Q: What does Stillinger-Weber (force field) give for Hg8S6TeSe [Pm]?
A: The unit cell volume is 422.8 Å³ and the number of formula units Z is 1.

Task: estimate the PET-OMat-S (machine-learned potential) result for Fe2Co7Pt3 [Cm].
Answer: cell volume 297.8 Å³ and number of atoms in the cell 24

Task: estimate the r2SCAN result for Ca6CrN5 [P63/mcm].
Answer: unit cell volume (24 atoms) 410.6 Å³

Q: What does PET-OMat-S (machine-learned potential) give for Co4InGe [P-6m2]?
A: The unit-cell volume is 77.34 Å³ and the number of atoms in the cell is 6.